At the HSE06 level, a nearest-neighbor B(Si)–N(O) pair in low quartz (O2Si) (remark: another spin is within 0.1 eV) shows a μ_spin(q = 0) of 2 μB. At the SevenNet-l3i5 (machine-learned potential) level, AuSi2SrZn (I-4m2, #119) shows a C44 of 28.41 GPa, a Poisson's ratio (Voigt–Reuss–Hill average) of 0.360, a longitudinal sound velocity vl (polycrystalline) of 3.904 km/s, an aggregate shear-wave velocity VS of 1.825 km/s and a Debye temperature from elastic wave velocities of 226.9 K. According to r2SCAN, CoGa3Lu2 (P-3m1, #164) has an elastic modulus c11 of 192 GPa, an elastic modulus c12 of 66.1 GPa, an elastic modulus c13 of 42.6 GPa, an elastic modulus c33 of 177 GPa, an elastic modulus c44 of 58.9 GPa and an elastic modulus c14 of -3.7 GPa. At the r2SCAN+rVV10 with HSE06 band edges level, Pm-3m TmIn3(110) on P21/c Sr2B2O5(001) (remark: this method failed a lab check: a barrier's change between two metals on one substrate; 4f levels left out) shows an electron injection barrier of 0.80 eV and a hole injection barrier of 5.36 eV. At the r2SCAN+U level, La2NiTiO6 (P21/c) shows an elastic modulus c11 of 294 GPa, an elastic modulus c12 of 124 GPa, an elastic modulus c13 of 129 GPa, an elastic modulus c22 of 233 GPa, an elastic modulus c23 of 105 GPa and an elastic modulus c33 of 280 GPa. According to r2SCAN, Fe6CoAl (R-3m) has a volume per atom of 11.8 A^3/atom. At the r2SCAN level, Sc4Ga3Sn (Pmm2) shows a Sc 3d electron count per atom (filled states) of 1.8, a DOS-weighted average of E − EF over occupied Sc 3d states of -1.42 eV, a Ga 4s electron count per atom (filled states) of 1.2, a DOS-weighted average of E − EF over occupied Ga 4s states of -6.32 eV, a Ga 4p electron count per atom (filled states) of 2.6 and a DOS-weighted average of E − EF over occupied Ga 4p states of -2.21 eV. At the r2SCAN and r2SCAN+rVV10 level, C3H11NO7P2Zn (P-1, #2) shows a wavenumber of the highest-lying longitudinal polar phonon of 3252 cm⁻¹. According to r2SCAN, Au2La3Zn9 (Immm, #71) has a lightness (L*) of 84, a color coordinate a* of 1, a b* value of 1 and a C* (CIELAB color) of 1. At the r2SCAN level, CaY2Zn (P4/mmm, #123) shows a volume-normalized absorption cross section of a small nanosphere in water (400–700 nm) of 32 μm²/μm³ and a volume-normalized absorption cross section of a small nanosphere in water (700–1350 nm) of 5.8 μm²/μm³. According to r2SCAN, AsB2Pd8 (C2/m, #12) has a volume per atom of 13.6 A^3/atom. According to r2SCAN, O3Sr2Zn (Pnma, #62) has a K/G of 1.81, a longitudinal sound velocity of 5.53 km/s, a transverse elastic wave velocity vt of 3.12 km/s, an average sound velocity of 3.47 km/s, a ΘD of 422 K and a lower limit of lattice thermal conductivity of 1.1 W/m-K. At the r2SCAN level, the (100) surface of Zr6CON (P42nm) (ending in 3 Zr over CON) shows a mean tensile surface stress (τ11 + τ22)/2 of 4.6 N/m. According to r2SCAN+U+rVV10, Cl8MnNa2Np (P2/m, #10) has an unsigned on-site spin magnetic moment (Mn, w/ SOC) of 4.40 μB, an unsigned on-site spin magnetic moment (Np, w/ SOC) of 2.72 μB and a total spin moment M_spin with spin–orbit coupling (SOC) of 7.87 μB per formula unit. At the HSE06 level, the (001) facet of HfO6PtSr2 (P2_1/c, #14) (terminated by Sr2O2 over 2 O, from the bulk band edges) shows a surface IP of 4.13 eV. At the r2SCAN level, AsTeTi (Immm, #71) shows a D(EF) with spin-orbit interaction of 0.11 per eV per atom.